Calculated properties

compound  symmetry  system  functional  remark  result
potassium manganese plutonium selenide (KMnPuSe$_{3}$)  Cmcm  -  r2SCAN+rVV10  -  sizes of spin moments (with spin-orbit coupling, Mn) 4.11 μB; sizes of spin moments (with spin-orbit coupling, Pu) 4.64 μB
BaCdPF  P4/nmm  carriers: holes  HSE06 without spin-orbit coupling, at 300 K  -  density-of-states mass of the holes in HSE06 without spin-orbit coupling 2.70 mₑ
Ti3NbC  C2/m  -  r2SCAN  -  plasma frequency 2.58 eV; rms Fermi velocity 2.18 ×10⁵ m/s; resistivity times mean free path 17.3 ×10⁻¹⁶ Ω m²; lowest plasma frequency 2.37 eV; highest plasma frequency 2.68 eV; resistivity times mean free path along best axis 15.8 ×10⁻¹⁶ Ω m²
beta-zirconium nitride chloride  -  temp. 600 K  r2SCAN+rVV10  -  lattice thermal conductivity 6.7 W/(m K); isotopically pure lattice thermal conductivity 6.9 W/(m K); lattice thermal conductivity in 100 nm grains 5.2 W/(m K); lattice thermal diffusivity 3.0 mm²/s; isochoric heat capacity 2.25 MJ/(m³ K); heat capacity weighted anharmonic linewidth percent of frequency 2.0
Li2CoW2O8  P-1  -  r2SCAN+U  -  isochoric specific heat at 298 K 0.419 J/(g K)
barium molybdenum oxide (Ba$_{3}$Mo$_{2}$O$_{8}$)  C2  -  r2SCAN+U and HSE06  signs depend on the cell's orientation  piezoelectric stress coefficient (e14) -0.45 C/m²; piezoelectric stress coefficient (e16) -0.34 C/m²; piezoelectric stress coefficient (e21) -0.71 C/m²; piezoelectric stress coefficient (e22) -1.07 C/m²; piezoelectric stress coefficient (e23) -0.73 C/m²; piezoelectric stress coefficient (e25) -0.41 C/m²
NaInW$_{2}$O$_{8}$ (sodium indium tungstate)  P2/c  temp. 300 K  r2SCAN  -  lattice thermal conductivity within one 100 nm grain (a) 1.4 W/(m K); lattice thermal conductivity within one 100 nm grain (b) 2.1 W/(m K); lattice thermal conductivity within one 100 nm grain (c) 4.3 W/(m K)
La2Rh2Al  C2/c  -  r2SCAN  metallic, and in good metals electrons carry most of the heat  bulk over shear modulus 4.84; longitudinal sound speed 3.84 km/s; transverse sound speed 1.54 km/s; mean sound speed 1.75 km/s; Debye temperature 185 K; minimum lattice thermal conductivity 0.49 W/(m K)
CuSn(PO$_{4}$)$_{2}$  P2$_{1}$/m  -  r2SCAN+U  -  mean Bader basin volume (Cu) 9.9 Å³; mean Bader basin volume (Sn) 10.1 Å³; mean Bader basin volume (P) 2.8 Å³; mean Bader basin volume (O) 14.7 Å³
Ba5Eu8Zn4O21  I4/m  -  HSE06  -  calculated band gap 3.06 eV
KNaUBr6  P-31c  -  r2SCAN+U  -  electron mass (in the ab plane) 29 m_e
FeAsSe  P2$_{1}$/c  -  r2SCAN  -  hole mass (harmonic mean over directions) 2.037 m_e
Y-Ag-Cu-Pb compound YAgCuPb  F-43m  -  vdW-DF3-opt1  -  elastic constant C44 35.49 GPa; Poisson's ratio (Hill average) 0.396
bismuth gallium aluminum oxide (BiGaAl$_{2}$O$_{6}$)  C2/c  -  r2SCAN shifted to the HSE06 gap  -  refractive index at long wavelengths 1.94; electronic permittivity 3.76; refractive index at 589 nm 1.99; birefringence at long wavelengths 0.099; birefringence at 589 nm 0.095; Abbe number 26
ferroelectric orthorhombic hafnium oxide  -  Ru replacing Hf  HSE06  -  transition level above valence band (-1/-2) 3.84 eV; transition level below conduction band (-1/-2) 2.25 eV; transition level above valence band (-2/-4) 4.81 eV; transition level below conduction band (-2/-4) 1.27 eV
Y-Mg-Cu compound Y$_{2}$Mg$_{3}$Cu  R-3m  -  r2SCAN  -  nearest neighbours (Mg–Cu) 2.89 Å; nearest neighbours (Y–Mg) 3.37 Å